[DFT (LDA)] Ca2MnO3 (Immm): density of states within about 0.2 eV of the Fermi energy = 0.156 states/eV per atom, spin polarisation in the vicinity of the Fermi level = -12.63 %, largest local spin magnetic moment μ_spin = 3.068 Bohr magnetons
[r²SCAN+SOC] (11-20)-oriented BaHfAs2 surface (R-3m), film thickness 10.0 Å: density of states within about 0.2 eV of the Fermi energy = 0.153 states/eV per atom
[optPBE-vdW] PtAlSn (F-43m): density of states within about 0.2 eV of the Fermi energy = 0.369 states/eV per atom, mean carrier speed at the Fermi energy = 9.187 10⁵ m/s, directionally averaged bare plasma frequency = 6.693 eV, direction-averaged resistivity scaling figure of merit (ρ_0λ) = 11.60 10⁻¹⁶ Ω m²
[DFT-PBEsol] Ta5Pt (Cmmm): density of states within about 0.2 eV of the Fermi energy = 0.752 states/eV per atom, Hill-averaged shear modulus G_H = 80.26 GPa, Young's modulus (Voigt–Reuss–Hill average) = 215.5 GPa, Poisson's ratio (Voigt–Reuss–Hill average) = 0.343, polycrystalline longitudinal elastic wave velocity v_l = 4.336 km s⁻¹, v_t (polycrystal) = 2.121 km s⁻¹
[r²SCAN+SOC] (110)-oriented TiMoGe4 surface (F222), film thickness 6.4 Å (remark: doubtful): density of states within about 0.2 eV of the Fermi energy = 0.474 states/eV per atom
[r²SCAN+rVV10] Sr2Au3Pb (R-3m), at the lattice parameters of Sr2Au3Ge (remark: doubtful): density of states within about 0.2 eV of the Fermi energy = 0.370 states/eV per atom
[vdW-DF-C09] SrMoF6 (I4/m), uniaxial [110] strain of +2%, laterally clamped: density of states within about 0.2 eV of the Fermi energy = 0.975 states/eV per atom, spin polarisation in the vicinity of the Fermi level = 100 %, largest local spin magnetic moment μ_spin = 1.618 Bohr magnetons
[r²SCAN+rVV10] BaMgZn (P4/nmm) (remark: doubtful: the average over energy may be far from the value at the Fermi level itself, and can even change the other way): density of states within about 0.2 eV of the Fermi energy = 0.768 states/eV per atom
[DFT-HSE06] Zr4GaSiC2 (P-6m2): density of states within about 0.2 eV of the Fermi energy = 0.285 states/eV per atom, Hill-averaged shear modulus G_H = 103.6 GPa, Young's modulus (Voigt–Reuss–Hill average) = 252.5 GPa, elastic constant C11 = 286.9 GPa, elastic constant C12 = 79.58 GPa, elastic constant C13 = 86.55 GPa
[DFT-PBEsol] LaHfCu2 (P4/mmm), at the lattice parameters of LaHfRh2: density of states within about 0.2 eV of the Fermi energy = 1.061 states/eV per atom, mean carrier speed at the Fermi energy = 3.605 10⁵ m/s, directionally averaged bare plasma frequency = 5.334 eV, intraband plasma energy for polarisation parallel to the basal plane = 5.486 eV, ħω_p,c = 5.016 eV, direction-averaged resistivity scaling figure of merit (ρ_0λ) = 8.653 10⁻¹⁶ Ω m²
[rev-vdW-DF2] CuAlOSe (P4/nmm): density of states within about 0.2 eV of the Fermi energy = 0.257 states/eV per atom
[DFT (LDA)] HfIr5Al4 (P4/mmm), uniaxial [001] strain of +2.25%: density of states within about 0.2 eV of the Fermi energy = 0.225 states/eV per atom
[DFT-HSE06] Hf2ZrO (Cc), under biaxial strain of +1% in the (001) plane, other dimensions fixed: density of states within about 0.2 eV of the Fermi energy = 0.224 states/eV per atom, E(ε) − E(0) = 3.907 meV/atom, half-trace of the in-plane stress tensor (compression negative) = 3.486 GPa
[DFT-HSE06] W2S3 (P2_1/m): density of states within about 0.2 eV of the Fermi energy = 0.165 states/eV per atom
[MS-B86bl] Pt5GeSi3 (Amm2), on the lattice of Pt5PdSi3: density of states within about 0.2 eV of the Fermi energy = 0.337 states/eV per atom
[HISS+SOC] (010)-oriented TaMo surface (C2/m), film thickness 9.0 Å: density of states within about 0.2 eV of the Fermi energy = 0.561 states/eV per atom
[WC] Mn2Ga2Si (P-3m1), -3% biaxial strain in the (0001) plane: density of states within about 0.2 eV of the Fermi energy = 0.615 states/eV per atom, spin polarisation in the vicinity of the Fermi level = 20.19 %, largest local spin magnetic moment μ_spin = 1.681 Bohr magnetons
[DFT (LDA)] Sc2IrAgAl4 (Amm2), -0.5% isotropic strain within the (010) plane: density of states within about 0.2 eV of the Fermi energy = 0.464 states/eV per atom
[TM] SnSi4CGe4 (I-4m2), +2.25% shear strain between [110] and [001]: density of states within about 0.2 eV of the Fermi energy = 0.169 states/eV per atom
[r²SCAN+SOC] Ti2WAl3 (Cmmm): density of states within about 0.2 eV of the Fermi energy = 0.654 states/eV per atom
[DFT-r2SCAN] Fe2Co2Ni (I4mm), (110) surface, 6.9 Å film: density of states within about 0.2 eV of the Fermi energy = 0.748 states/eV per atom, spin polarisation in the vicinity of the Fermi level = -56.59 %, largest local spin magnetic moment μ_spin = 3.183 Bohr magnetons
[DFT-HSE06] TaTiC2 (Pmmn): density of states within about 0.2 eV of the Fermi energy = 0.235 states/eV per atom
[vdW-DF2] PdAuSb2 (P-3m1): density of states within about 0.2 eV of the Fermi energy = 0.447 states/eV per atom, mean carrier speed at the Fermi energy = 6.603 10⁵ m/s
[DFT-r2SCAN] BaAuP (I-4m2): density of states within about 0.2 eV of the Fermi energy = 0.117 states/eV per atom, Hill-averaged shear modulus G_H = 29.79 GPa, Young's modulus (Voigt–Reuss–Hill average) = 77.06 GPa, elastic constant C11 = 100.8 GPa, elastic constant C12 = 44.81 GPa, elastic constant C13 = 35.69 GPa
[DFT-HSE06] (001)-oriented LaPdGe2 surface (Cmcm), film thickness 4.4 Å: density of states within about 0.2 eV of the Fermi energy = 0.610 states/eV per atom
[DFT-r2SCAN] La2Pt3Ag3 (Amm2), under biaxial strain of +3.6% in the (001) plane, other dimensions fixed: density of states within about 0.2 eV of the Fermi energy = 0.464 states/eV per atom, E(ε) − E(0) = 34.64 meV/atom, half-trace of the in-plane stress tensor (compression negative) = 6.497 GPa
[optB86b-vdW] MoMn2Al5 (I4/mmm): density of states within about 0.2 eV of the Fermi energy = 0.606 states/eV per atom, spin polarisation in the vicinity of the Fermi level = -10.97 %, largest local spin magnetic moment μ_spin = 2.014 Bohr magnetons
[OFR2] Ga3PSb2 (P3m1): density of states within about 0.2 eV of the Fermi energy = 0.039 states/eV per atom
[DFT-r2SCAN] B19 WIr: density of states within about 0.2 eV of the Fermi energy = 0.591 states/eV per atom, mean carrier speed at the Fermi energy = 6.040 10⁵ m/s, Hill-averaged shear modulus G_H = 198.3 GPa, Young's modulus (Voigt–Reuss–Hill average) = 502.3 GPa, Poisson's ratio (Voigt–Reuss–Hill average) = 0.267, polycrystalline longitudinal elastic wave velocity v_l = 5.448 km s⁻¹
[DFT (LDA)] MnB (Cmcm), +2% isotropic strain within the (001) plane: density of states within about 0.2 eV of the Fermi energy = 0.784 states/eV per atom, mean carrier speed at the Fermi energy = 2.389 10⁵ m/s, spin polarisation in the vicinity of the Fermi level = 25.10 %, largest local spin magnetic moment μ_spin = 1.592 Bohr magnetons
[DFT-PBEsol] tetragonal VIr: density of states within about 0.2 eV of the Fermi energy = 1.072 states/eV per atom, mean carrier speed at the Fermi energy = 4.515 10⁵ m/s
[OFR2] TaMoIr6 (P-6m2): density of states within about 0.2 eV of the Fermi energy = 0.492 states/eV per atom